Simulation summary

[r2SCAN shifted to the HSE06 gap] Rb₂UF₈ (space group Imm2): refractive index at long wavelengths = 1.60, electronic permittivity = 2.55, refractive index at 589 nm = 1.63, birefringence at long wavelengths = 0.047, birefringence at 589 nm = 0.051, Abbe number = 24
[r2SCAN+rVV10 shifted to the HSE06 gap] C7H4ONBr (space group P21): refractive index at long wavelengths = 1.91, electronic permittivity = 3.64, refractive index at 589 nm = 1.99, birefringence at long wavelengths = 0.581, birefringence at 589 nm = 0.662, Abbe number = 13
[r2SCAN+rVV10 shifted to the HSE06 gap] V2O5 (space group P21/c): refractive index at long wavelengths = 2.13, electronic permittivity = 4.52, refractive index at 589 nm = 2.22, birefringence at long wavelengths = 0.163, birefringence at 589 nm = 0.163, Abbe number = 16 [lab value: V2O5 (Pmmn): refractive index = 2.42, electronic permittivity = 4]
[r2SCAN+rVV10 shifted to the HSE06 gap] Bi₄VTe₇ (space group P3̄m1): refractive index at long wavelengths = 4.46, electronic permittivity = 19.9, refractive index at 589 nm = 5.86, birefringence at long wavelengths = 0.250, birefringence at 589 nm = 0.335, onset of direct absorption at 1 per μm = 1.07 eV